## Sc4Zn3Al in R-3m
PET-MAD-S 1.6 (machine-learned potential) results
volume of the conventional unit cell (hexagonal axes, Z = 3): 450.6 Å³
volume per atom: 18.77 Å³

## C2H4LiO5P in P21/c
r2SCAN+rVV10 results
unit cell volume: 487.8 Å³
number of atoms in the cell: 52

## BST 50/50 in Pmm2, no. 25
rigid-ion Morse (force field) results
remark: doubtful
volume of the conventional unit cell (10 atoms): 124.5 Å³
volume per atom: 12.45 Å³

## SrSbAsO6 in P-31c, no. 163
SevenNet-l3i5 (machine-learned potential) results
unit-cell volume: 252.4 Å³
number of atoms in the cell: 18

## Sc4C2S in R-3m
DFT (r2SCAN) results
unit cell volume (hexagonal axes): 345.4 Å³
number of formula units Z: 3
volume per atom: 16.45 Å³

## WNi2 in Immm
OFR2 results
cell volume V (6 atoms): 72.19 Å³

## Ti4C3 in C2/m
DFT (r2SCAN) results
volume of the conventional unit cell: 161.4 Å³
number of formula units Z: 2

## BaReIrB2 in I-4m2, no. 119
DFT (r2SCAN) results
volume of the conventional unit cell: 185.0 Å³
number of atoms in the cell: 10

## GeSb2STe3 in R3m, no. 160
vdW-DF-cx results
unit-cell volume (hexagonal axes): 590.1 Å³
number of formula units Z: 3

## Cs2MoOF5 in I4mm, no. 107
DFT (r2SCAN) results
remark: doubtful: two programs disagree under PBEsol
volume of the conventional unit cell: 380.5 Å³
number of atoms in the cell: 18

## HfNbSi2 in P1, no. 1
DFT (r2SCAN) results
cell volume V (Z = 5): 330.6 Å³

## h-tungstia in P6/mmm, no. 191
WC results
unit cell volume: 181.3 Å³
number of atoms in the cell: 12
volume per atom: 15.11 Å³

## iron thiochromite in C2/m, no. 12
DFT (LDA) results
volume of the unit cell: 176.5 Å³
number of formula units Z: 2

## magnesium monoxide
DFT-PBE results
unit cell volume (8 atoms): 78.23 Å³

## BaAgCr2O8 in P-1
DFT (r2SCAN) results
unit cell volume (24 atoms): 339.8 Å³

## In2Al3GaP6 in P1
PET-OMAD-S (machine-learned potential) results
volume of the unit cell (Z = 1): 262.6 Å³

## CaHf2Pt3 in P4/mmm, no. 123
PET-OMat-S (machine-learned potential) results
volume of the unit cell: 119.8 Å³
number of atoms in the cell: 6

## Ga2Al3 in R-3m
PET-OMat-S (machine-learned potential) results
unit cell volume (hexagonal axes, 15 atoms): 259.6 Å³

## PbZnHgTe3 in Imm2
PET-OMat-S (machine-learned potential) results
conventional cell volume (Z = 2): 453.8 Å³

## Hf2TaNi in P4/mmm, no. 123
optPBE-vdW results
cell volume V: 72.85 Å³
number of atoms in the cell: 4

## Na2YScSe3S in Pm, no. 6
hybrid DFT (HSE06) results
conventional cell volume (8 atoms): 189.1 Å³

## cadmium orthosilicate in Pbam, no. 55
OFR2 results
unit cell volume: 152.0 Å³
number of atoms in the cell: 14
volume per atom: 10.86 Å³

## Ru2RhNi2Ga5 in R-3m, no. 166
OFR2 results
unit cell volume (hexagonal axes, Z = 3): 384.0 Å³

## Nb3Pt4 in I4/mmm, no. 139
DFT (r2SCAN) results
unit cell volume (Z = 2): 232.3 Å³